LiSrSb (Pnma) | r2SCAN+rVV10 (remark: without LO-TO splitting) | maximum zone-center phonon frequency (no LO-TO splitting): 338 cm-1
La3AuSiS7 (P6_3) | DFT (r2SCAN) (remark: without LO-TO splitting) | maximum zone-center phonon frequency (no LO-TO splitting): 541 cm-1
LaMo2Ge2C (P4/mmm) | DFT-PBEsol (remark: without LO-TO splitting) | maximum zone-center phonon frequency (no LO-TO splitting): 527 cm-1
V3Pb (Cmcm), on the lattice of Ti3Pb | SevenNet-0 (machine-learned potential) (remark: doubtful; without LO-TO splitting) | maximum zone-center phonon frequency (no LO-TO splitting): 174 cm-1
LaZrSbO6 (P312) | DFT (r2SCAN) (remark: without LO-TO splitting) | maximum zone-center phonon frequency (no LO-TO splitting): 658 cm-1
BaYCrNiO5 (P4mm) | PET-OMat-S (machine-learned potential) (remark: without LO-TO splitting) | maximum zone-center phonon frequency (no LO-TO splitting): 629 cm-1
V8Rh (I4/mmm) | DFT-PBEsol (remark: without LO-TO splitting) | maximum zone-center phonon frequency (no LO-TO splitting): 330 cm-1
SnNi4S4 (I-42m) | DFT-PBEsol (remark: without LO-TO splitting) | maximum zone-center phonon frequency (no LO-TO splitting): 392 cm-1